Crystal	Space group	System	Functional	Average volume per atom [Å^3/atom]
TaMoS	P4/nmm	-	r2SCAN+rVV10	16.5
ZrTiPd<sub>2</sub>Si<sub>2</sub>	P-4m2	-	PET-OMat-S (machine-learned potential)	17.9
Al<sub>5</sub>GaInP<sub>7</sub>	R3m	(0001)-plane biaxial strain: -1%	revPBE0	21.1
NaK<sub>2</sub>I<sub>3</sub>	I4/mmm	-	DFT-PBEsol	39.8